DFT results

Formula & Space group & Functional & Result \\
\hline
monoclinic Ag1 Sb1 Se4 Sn2 & P2/m, no. 10 & r2SCAN+rVV10 & energy above hull 51 meV/atom; cohesive energy 3.27 eV/atom; states at Fermi level 0.13 per eV per atom; unenhanced Sommerfeld coefficient 2.40 mJ/(mol K²); density 6.53 g/cm³; formation energy with spin-orbit coupling -0.301 eV/atom \\
monoclinic barium iridium oxide Ba$_2$Ir$_3$O$_{10}$ & C2/m, no. 12 & r²SCAN & energy above hull 28 meV/atom; cohesive energy 5.08 eV/atom; states at Fermi level 0.17 per eV per atom; unenhanced Sommerfeld coefficient 6.0 mJ/(mol K²); density 8.59 g/cm³; formation energy with spin-orbit coupling -1.514 eV/atom \\
BaRu2SiP & I4mm & PBEsol+DMFT & electronic heat capacity coefficient γ 5.175 mJ/(mol K²) \\
tetragonal intermetallic V$_5$Ru$_2$Ir & I4/mmm, no. 139 & r²SCAN & energy above hull 47 meV/atom; cohesive energy 5.78 eV/atom; states at Fermi level 0.89 per eV per atom; unenhanced Sommerfeld coefficient 16.80 mJ/(mol K²); density 10.06 g/cm³; formation energy with spin-orbit coupling -0.402 eV/atom \\